DFT results

| formula | symmetry | theory | result |
|---|---|---|---|
| molybdite (MoO3) | - | rev-vdW-DF2 | cell volume 204.3 Å³; number of atoms in the cell 16; volume per atom 12.77 Å³ |
| cubic CoPtZn2 | Fm-3m, #225 | PBEsol | cell volume 203.0 Å³; number of atoms in the cell 16 |
| BaMg5Pt2 | Immm | r²SCAN | cell volume (16 atoms) 376.8 Å³ |
| trigonal Y9Al3SO2 | P-3m1, #164 | HSE06 | cell volume 340.4 Å³; number of atoms in the cell 15 |
| cubic Sc6Pd7Al16 | Fm-3m, #225 | r²SCAN | cell volume 1911 Å³; number of atoms in the cell 116 |
| zinc-blende AlP | - | r2SCAN-L | cell volume 162.4 Å³; number of atoms in the cell 8 |
| monoclinic Na2CeSnCl8 | P2/m, #10 | r2SCAN+rVV10 | cell volume (12 atoms) 329.3 Å³ |
| orthorhombic InBi2Se4 | Pbam, #55 | SG4 | cell volume (Z = 2) 368.1 Å³ |
| orthorhombic Fe2SiO4(PO4) | Pmma, #51 | r2SCAN+U | cell volume (Z = 2) 256.3 Å³ |
| orthorhombic C8O4Se2 | Pnnm, #58 | r2SCAN+D4 | cell volume 415.6 Å³; number of formula units Z 2 |
| diamond cubic Si | Fd-3m | PW91 | cell volume 163.8 Å³; number of atoms in the cell 8 |
| chalcopyrite ZnSnAs2 | - | vdW-DF-C09 | cell volume 408.5 Å³; number of formula units Z 4 |
| monoclinic Na2CoSnO4 | C2/m, #12 | PBE | cell volume (16 atoms) 188.7 Å³ |
| monoclinic ordered WS1.5Se0.5 | P21/m, #11 | PBE+D3(BJ) | cell volume (12 atoms) 216.5 Å³; volume per atom 18.04 Å³ |
| NiBiO4 | I41md | MACE-MPA-0 (machine-learned potential) | cell volume 298.7 Å³; number of formula units Z 4 |
| ScIn5GaAl5TeS17 | P1 | HSE06 | cell volume 739.2 Å³; number of formula units Z 1 |